DFT results

At the r²SCAN shifted to the HSE06 gap level, Ca<sub>3</sub>SnS<sub>4</sub> (space group No. 123) shows a calculated absorption onset energy minus bandgap of 0.02 eV, an energy at which direct absorption first reaches 10 per micrometre of 1.72 eV, a direct contribution to the absorption coefficient at 589 nm of 18 per μm and a theoretical maximum power conversion efficiency of a 0.5 μm thick solar cell from direct absorption of 24.0 %.

According to r²SCAN+U shifted to the HSE06 gap, WPO<sub>5</sub> (space group No. 19) has a calculated absorption onset energy minus bandgap of 0.54 eV, an energy at which direct absorption first reaches 10 per micrometre of 1.55 eV, a direct contribution to the absorption coefficient at 589 nm of 46 per μm and a theoretical maximum power conversion efficiency of a 0.5 μm thick solar cell from direct absorption of 12.9 %.

At the r²SCAN+rVV10 shifted to the HSE06 gap level, K<sub>2</sub>SmHoTe<sub>4</sub> (space group No. 10) (remark: 4f levels left out) shows a calculated absorption onset energy minus bandgap of 0.88 eV, an energy at which direct absorption first reaches 10 per micrometre of 2.86 eV, a direct contribution to the absorption coefficient at 589 nm of 0.066 per μm and a theoretical maximum power conversion efficiency of a 0.5 μm thick solar cell from direct absorption of 7.3 %.

At the r²SCAN shifted to the HSE06 gap level, KSeO<sub>2</sub>Cl (space group No. 11) shows a calculated absorption onset energy minus bandgap of 0.04 eV, an energy at which direct absorption first reaches 10 per micrometre of 3.05 eV, a direct contribution to the absorption coefficient at 589 nm of 0.00 per μm and a theoretical maximum power conversion efficiency of a 0.5 μm thick solar cell from direct absorption of 4.5 %.

At the r²SCAN+U shifted to the HSE06 gap level, Ni<sub>2</sub>CrV<sub>3</sub>(PO<sub>4</sub>)<sub>6</sub> (space group No. 1) shows a calculated absorption onset energy minus bandgap of 0.01 eV, an energy at which direct absorption first reaches 10 per micrometre of 1.52 eV, a direct contribution to the absorption coefficient at 589 nm of 1.2 per μm and a theoretical maximum power conversion efficiency of a 0.5 μm thick solar cell from direct absorption of 23.6 %.

At the r²SCAN+rVV10 shifted to the HSE06 gap level, W2MoS6 (space group P3m1) shows a calculated absorption onset energy minus bandgap of 0.75 eV, an energy at which direct absorption first reaches 10 per micrometre of 2.33 eV, a direct contribution to the absorption coefficient at 589 nm of 0.31 per μm and a theoretical maximum power conversion efficiency of a 0.5 μm thick solar cell from direct absorption of 12.3 %.

According to r²SCAN+rVV10 shifted to the HSE06 gap, RbAuP (space group Cmce) has a calculated absorption onset energy minus bandgap of 0.54 eV, an energy at which direct absorption first reaches 10 per micrometre of 2.20 eV, a direct contribution to the absorption coefficient at 589 nm of 8.2 per μm and a theoretical maximum power conversion efficiency of a 0.5 μm thick solar cell from direct absorption of 16.8 %.

According to r²SCAN+rVV10 shifted to the HSE06 gap, C<sub>14</sub>H<sub>24</sub>N<sub>6</sub>Rb<sub>2</sub> (space group No. 2) has a calculated absorption onset energy minus bandgap of 0.01 eV and a theoretical maximum power conversion efficiency of a 0.5 μm thick solar cell from direct absorption of 23.5 %.